DFT results

| Compound | Symmetry | Functional | Formation energy relative to the convex hull [meV atom⁻¹] | Crystal binding energy relative to isolated atoms [eV atom⁻¹] | DOS(EF) [per eV per atom] | Bare Sommerfeld coefficient [mJ/(mol K²)] | Crystal density [g/cc] | ΔEf with SOC [eV atom⁻¹] |
|---|---|---|---|---|---|---|---|---|
| Ba3Ca2Au4Zn2 | P-3m1 | r2SCAN | 61 | 3.06 | 0.54 | 13.9 | 7.02 | -0.619 |
| Ca₂Au₂Zn₁₅ | R3̄m, #166 | r2SCAN | 33 | 2.00 | 0.32 | 14.2 | 7.87 | -0.262 |